With r²SCAN, we obtain for monoclinic AmGeF7 in P2_1 an energy above the hull (EAH) of 0.0 meV/atom, an atomisation energy per atom of 4.64 eV atom⁻¹, a mass density of 5.75 g/cm³ and a formation energy with SOC of -3.277 eV atom⁻¹.